[DFT-r2SCAN] HgLi2Na6 (space group No. 99): unit cell volume (Z = 2) = 547.9 Å³, volume per atom = 30.44 Å³
[HSE06+D3] BiKS2 (space group No. 141): unit cell volume = 401.3 Å³, number of atoms in the cell = 16
[MACE-MPA-0 (machine-learned potential)] O3S3Si2Sn (space group No. 1): unit cell volume = 172.8 Å³, number of atoms in the cell = 9
[r2SCAN+rVV10] Br2F2KSb (space group No. 13): unit cell volume (12 atoms) = 314.9 Å³
[Stillinger-Weber (force field)] zinc blende CdS: unit cell volume = 198.7 Å³, number of atoms in the cell = 8
[HSE06+D3(BJ)] HfSe3TeZr (space group No. 156): unit cell volume = 148.6 Å³, number of formula units Z = 1, volume per atom = 24.77 Å³
[r2SCAN+rVV10] Cl3SZr (space group No. 13): unit cell volume (Z = 4) = 525.0 Å³, volume per atom = 26.25 Å³
[DFT-PBE] P4Ru (space group No. 20): unit cell volume = 314.0 Å³, number of atoms in the cell = 20, volume per atom = 15.70 Å³
[DFT-PBEsol] CInZr3 (space group No. 12): unit cell volume = 373.7 Å³, number of atoms in the cell = 20
[rev-vdW-DF2] MoSe8Ta2W (space group No. 187): unit cell volume = 256.0 Å³, number of formula units Z = 1
[r2SCAN+rVV10] Cs3RbTh2Te6 (space group C2/m): unit cell volume (24 atoms) = 1061 Å³
[r2SCAN0] RbCu3S2 (space group C2/m): unit cell volume = 452.9 Å³, number of atoms in the cell = 24
[DFT-r2SCAN] F2NSc2 (space group No. 164): unit cell volume (5 atoms) = 61.70 Å³, volume per atom = 12.34 Å³
[DFT-r2SCAN] As4Cd2GeSn (space group No. 40): unit cell volume = 871.8 Å³, number of formula units Z = 4
[DFT-PBEsol] ZnBi2F8 (space group C2/m): unit cell volume (22 atoms) = 316.4 Å³
[r2SCAN+D4] AgBiP2S6 (space group No. 2): unit cell volume (20 atoms) = 441.2 Å³
[DFT-PBEsol] Cu3V13 (space group No. 123): unit cell volume = 202.7 Å³, number of formula units Z = 1
[DFT-r2SCAN] Cu16MnS32Sn8Zn7 (space group No. 82): unit cell volume (Z = 2) = 2545 Å³
[r2SCAN+U] O6ReSr2Ti (space group No. 124): unit cell volume = 244.6 Å³, number of atoms in the cell = 20, volume per atom = 12.23 Å³
[MEAM (force field)] Ag (space group Fm-3m): unit cell volume (4 atoms) = 67.56 Å³
[DFT-r2SCAN] Cd2OsO6 (space group P42/mnm): unit cell volume = 234.9 Å³, number of atoms in the cell = 18, volume per atom = 13.05 Å³
[DFT-r2SCAN] Nb5Ta11 (space group No. 6): unit cell volume = 288.3 Å³, number of formula units Z = 1, volume per atom = 18.02 Å³
[DFT-PBEsol] Ta2W2Mo (space group I4mm): unit cell volume (10 atoms) = 162.6 Å³
[MACE-MPA-0 (machine-learned potential)] Hf3O8Si (space group No. 115): unit cell volume = 130.2 Å³, number of atoms in the cell = 12
[DFT (LDA)] CN2Zn (space group No. 166): unit cell volume (hexagonal axes) = 121.2 Å³, number of atoms in the cell = 12, volume per atom = 10.10 Å³
[PET-OMat-S (machine-learned potential)] Al4CuMn3 (space group No. 47): unit cell volume = 103.8 Å³, number of atoms in the cell = 8
[DFT-PBEsol] Ta6Zn2GaAl3 (space group C2): unit cell volume = 385.3 Å³, number of atoms in the cell = 24, volume per atom = 16.05 Å³
[DFT-r2SCAN] Li2MgO8Pt3 (space group No. 166): unit cell volume (hexagonal axes) = 472.9 Å³, number of formula units Z = 3
[DFT-r2SCAN] CoPdNi4 (space group P4mm): unit cell volume (Z = 1) = 68.32 Å³
[DFT-r2SCAN] BaH6NaRh (space group No. 216): unit cell volume (36 atoms) = 470.2 Å³, volume per atom = 13.06 Å³
[DFT-r2SCAN] HoMnO3 (space group P63cm): unit cell volume (Z = 6) = 365.1 Å³
[DFT-r2SCAN] Ag2F11Sr (space group No. 140): unit cell volume (56 atoms) = 865.8 Å³